Computed values

| compound | symmetry | theory | result |
|---|---|---|---|
| InSn2 | I4/mmm | DFT (r2SCAN) | total DOS at the Fermi energy calculated with SOC 0.46 per eV per atom |
| CrGa2Sb2 | Ibam | DFT (r2SCAN) | total DOS at the Fermi energy calculated with SOC 0.10 per eV per atom |
| Ta4Nb3Co6 | R-3m | DFT (r2SCAN) | total DOS at the Fermi energy calculated with SOC 0.93 per eV per atom; atomisation energy per atom including spin-orbit effects 6.03 eV/atom |
| Pt3In8Ga | Pm-3m | DFT (r2SCAN) | total DOS at the Fermi energy calculated with SOC 0.33 per eV per atom |
| Cu8In3Sn | P3m1 | DFT (r2SCAN) | total DOS at the Fermi energy calculated with SOC 0.21 per eV per atom |
| BaAu6Ge3 | R3 | DFT (r2SCAN) | total DOS at the Fermi energy calculated with SOC 0.42 per eV per atom |
| Pd2CuAu | P4/mmm | DFT (r2SCAN) | total DOS at the Fermi energy calculated with SOC 0.52 per eV per atom |
| Sc3TaRh4 | P4/mmm | DFT (r2SCAN) | total DOS at the Fermi energy calculated with SOC 0.58 per eV per atom; atomisation energy per atom including spin-orbit effects 5.95 eV/atom |
| AuSbS | P213 | DFT (r2SCAN) | total DOS at the Fermi energy calculated with SOC 0.59 per eV per atom |
| WPd4Cu | Pmmm | DFT (r2SCAN) | total DOS at the Fermi energy calculated with SOC 0.52 per eV per atom |
| WNi12In3 | P4/mmm | DFT (r2SCAN) | total DOS at the Fermi energy calculated with SOC 0.42 per eV per atom |
| PtAgAu | P3m1 | DFT (r2SCAN) | total DOS at the Fermi energy calculated with SOC 0.38 per eV per atom |